crystal; symmetry; functional; remark; result
orthorhombic Sr3P4; Fdd2; r2SCAN; -; "volume of the conventional unit cell 1463 Å³; number of atoms in the cell 56"
Pt4Ge5; P-4c2; r2SCAN; -; "volume of the conventional unit cell 634.0 Å³; number of formula units Z 4; volume per atom 17.61 Å³"
IrCo3; Pm-3m; PBEsol; doubtful; "volume of the conventional unit cell (Z = 1) 45.61 Å³; volume per atom 11.40 Å³"
orthorhombic Pd6In3Hf2Ga; Cmmm; r2SCAN; -; volume of the conventional unit cell (24 atoms) 415.1 Å³
tetragonal SrNa2SiTe4; I-42m; HSE06; -; "volume of the conventional unit cell 547.1 Å³; number of formula units Z 2"
monoclinic TaVS5; C2/m; PET-MAD-S 1.6 (machine-learned potential); -; "volume of the conventional unit cell 879.3 Å³; number of formula units Z 4"
tetragonal TaNbW6; P4/mmm; mBEEF; -; volume of the conventional unit cell (8 atoms) 126.4 Å³
TiNbAuZn; Pmmm; r2SCAN; -; volume of the conventional unit cell (Z = 1) 65.04 Å³
orthorhombic AgGaOS; Pmm2; PW91; -; volume of the conventional unit cell (4 atoms) 71.95 Å³
monoclinic K2NiRh2Se6; C2/m; r2SCAN; -; volume of the conventional unit cell (22 atoms) 531.5 Å³
monoclinic Ba2CaGa2P4; C2/m; PBEsol; -; "volume of the conventional unit cell 435.0 Å³; number of atoms in the cell 18"
cubic Na2ScRuO6; Fm-3m; PBEsol; -; volume of the conventional unit cell (40 atoms) 478.1 Å³
hexagonal Zr5MoN6; P-6m2; r2SCAN; -; volume of the conventional unit cell (12 atoms) 140.2 Å³
luzonite-type AlGa3As4; -; GFN1-xTB (tight binding); -; volume of the conventional unit cell (8 atoms) 186.9 Å³
monoclinic Ga4Al4P3As5; Pm; GFN1-xTB (tight binding); -; "volume of the conventional unit cell 357.1 Å³; number of atoms in the cell 16; volume per atom 22.32 Å³"
Ta15W; Pm-3m; r2SCAN; -; "volume of the conventional unit cell (Z = 1) 286.2 Å³; volume per atom 17.89 Å³"
Ge3C; P-3m1; GFN1-xTB (tight binding); -; "volume of the conventional unit cell (8 atoms) 148.3 Å³; volume per atom 18.54 Å³"
tetragonal InGaBi2; P-4m2; r2SCAN; -; "volume of the conventional unit cell 141.0 Å³; number of formula units Z 1"
orthorhombic SnGe; Fmmm; PBE; -; "volume of the conventional unit cell 385.5 Å³; number of formula units Z 8; volume per atom 24.09 Å³"
triclinic Sr3Al3N5; P-1; HSE06; -; volume of the conventional unit cell (22 atoms) 320.5 Å³
trigonal CuC5; P-3m1; r2SCAN+rVV10; -; "volume of the conventional unit cell (72 atoms) 475.2 Å³; volume per atom 6.600 Å³"
Li2Ca2BrCl5; P1; r2SCAN; -; "volume of the conventional unit cell 242.2 Å³; number of formula units Z 1; volume per atom 24.22 Å³"
tetragonal Ta5W4Cu; P4/mmm; PET-MAD-S 1.6 (machine-learned potential); -; volume of the conventional unit cell (10 atoms) 164.8 Å³
GaAlBP3; Cm; HSE03; -; "volume of the conventional unit cell 205.8 Å³; number of formula units Z 2; volume per atom 17.15 Å³"
orthorhombic ZnBe31O32; Fmm2; r2SCAN; -; "volume of the conventional unit cell 1856 Å³; number of atoms in the cell 256"
Co2AlCu; P4mm; PBEsol; -; volume of the conventional unit cell (Z = 1) 45.43 Å³
hexagonal Ca3Pd15Bi2; P-6m2; r2SCAN; -; "volume of the conventional unit cell 682.8 Å³; number of formula units Z 2"
triclinic LiIn2TiCl6; P-1; r2SCAN+U; -; "volume of the conventional unit cell 245.2 Å³; number of formula units Z 1; volume per atom 24.52 Å³"
rhombohedral Ag5Ge; R32; optB88-vdW; -; volume of the conventional unit cell (hexagonal axes, 18 atoms) 323.0 Å³
tetragonal In2GaN3; I-4m2; PET-MAD-S 1.6 (machine-learned potential); -; volume of the conventional unit cell (12 atoms) 168.9 Å³
tetragonal Zr8Ir; I4/mmm; r2SCAN; -; volume of the conventional unit cell (18 atoms) 389.2 Å³
TaFe3Ir4Sb4; P-43m; r2SCAN; -; volume of the conventional unit cell (12 atoms) 229.3 Å³